r²SCAN predicts that Zr3Rh2IrGa3 in P-62m has an absorptive part of the interband relative permittivity at 3 eV of 18 and an absorptive part of the interband relative permittivity at 5 eV of 12.
r²SCAN+U predicts that K4CuZn3F12 in I4/mmm has a per-atom electron population of the occupied K(3p) states of 6.0, a potassium 3p band centre (filled states only, valence band top at zero) of -11.37 eV, a per-atom electron population of the occupied Cu(3d) states of 9.1, a copper 3d band centre (filled states only, valence band top at zero) of -3.52 eV, a per-atom electron population of the occupied Zn(3d) states of 10 and a zinc 3d band centre (filled states only, valence band top at zero) of -3.92 eV.
r²SCAN+U predicts that MgNb4VO12 in P1 has a net magnetization of 0.00 μ_B/atom.
r²SCAN+rVV10 predicts that Si27As19Te31Se23 glass (remark: a learned potential made the glass) has a density of 4.142 g/cm³, a Young's modulus of 18.337 GPa, an average CN of 2.733, an average bond distance of 2.450 Å and an energy of formation ΔEf of -0.094 eV per atom.
r²SCAN predicts that Ba2HfReN5 in P21/c has a formation enthalpy of -1.06 eV per atom.
r²SCAN with spin–orbit coupling predicts that ScFeCo4 in F-43m has a spin magnetization of 1.41 T.
PET-OMAD-S (machine-learned potential) predicts that Hf4AuZnC2 in P-6m2 has an elastic stiffness coefficient c44 of 54.97 GPa, a polycrystalline Poisson's ratio ν (Hill average) of 0.295, a polycrystalline longitudinal sound velocity of 4.170 km s⁻¹, a polycrystalline transverse sound velocity of 2.248 km s⁻¹ and a Debye temperature derived from elastic moduli of 296.9 K.
r²SCAN+rVV10 shifted to the HSE06 gap predicts that C12H12ErNaO12 in C2221 has a zero-frequency electronic refractive index of 1.68, an electronic contribution to the dielectric constant of 2.83, a refractive index at a wavelength of 589 nm of 1.72, a long-wavelength birefringence of 0.205, a birefringence at a wavelength of 589 nm of 0.243 and an Abbe coefficient of 26.